Calculated properties

Crystal, Space group, Theory, Remark, Net moment [μB/formula unit]
Co2IrNi3Ga2, P-4m2, BEEF-vdW, another spin order may be lower, 4.32
CsTiCl3, Pm-3m, DFT-PBEsol, not the ground state, 2.0
Ti8Co3Cu5, P4mm, DFT (LDA), another spin order may be lower, 0.58
CdIn2SnO6, R3, hybrid DFT (HSE06), -, 0.00
V3BO6, Pnma, r2SCAN+U, -, 6.0
CrCoFe6, I4/mmm, DFT (r2SCAN), doubtful; another spin order may be lower, 14.88
Li3Pd3InGaGe4, Pbam, DFT (r2SCAN), -, 0.00
RhCo, P3m1, DFT (LDA), another spin order may be lower, 1.90
Rb7CaLu6F27, Immm, DFT (r2SCAN), -, 0.00
HfZrIr2Co2Pb2, P-4m2, LDA (VWN), another spin order may be lower, 1.66
CoNi2, C2/m, DFT (r2SCAN), -, 3.3
D022 VPt3, I4/mmm, DFT (r2SCAN), other calculations of this phase find no net moment, 1.01
MnCoF6, R-3, DFT (r2SCAN), -, 0.00
Gd(SeO3)Cl, Pnma, DFT (r2SCAN), the magnetic order is undecided, 0.00
HgTe2O5, Pbcn, DFT (r2SCAN), -, 0.00
Fe2VO4F, I4_1/amd, r2SCAN+U, -, 0.00